Computed values

Within r2SCAN+rVV10, monoclinic Sn2SbTe4 (C2/m) is found to have an equilibrium crystal shape (ECS) elongation of 1.13, a Wulff shape flatness of 1.277, a dominant facet family's share of the equilibrium crystal shape (ECS) area of 25 %, a Wulff-averaged surface energy of 0.29 J m⁻², an E_f of a 5 nm nanoparticle of -0.079 eV per atom and a sphericity of the equilibrium crystal shape of 0.91.
Within r2SCAN meta-GGA, monoclinic Dy2UC3 (C2/m) is found to have an equilibrium crystal shape (ECS) elongation of 1, a Wulff shape flatness of 1.01, a dominant facet family's share of the equilibrium crystal shape (ECS) area of 67 %, a Wulff-averaged surface energy of 1.12 J m⁻², an E_f of a 5 nm nanoparticle of -0.304 eV per atom and a sphericity of the equilibrium crystal shape of 0.81.